ZnCdSe2 (Cm); DFT-PBEsol; density ρ: 5.528 g/cm3; average nearest-neighbour interatomic distance: 2.493 Å; lattice parameter along the a axis: 15.30 Å; unit-cell edge length b: 4.128 Å; c: 7.200 Å; angle β between the conventional lattice vectors a and c: 117.5 degrees
sodium bis(oxalate)borate (I$\bar{4}$2m); DFT-r2SCAN; formation enthalpy: -1.51 eV per atom